Computed values

compound  space group  method  states at the Fermi level [per eV per atom]
La2Mg6Ag  C2/m  r²SCAN  0.49
UZr3N4  P2/c  r²SCAN  0.51
La2RhPtGe4  Amm2  r²SCAN  0.43
PaSe2S  P21/m  r2SCAN+rVV10  0.56
BaNi5P3  Cmcm  r²SCAN  0.55
SrNiZn2Ga  Imm2  r²SCAN  0.44
PrZn3  Pnma  r²SCAN  0.62
Rh3PdGa4  Pmmm  r²SCAN  0.55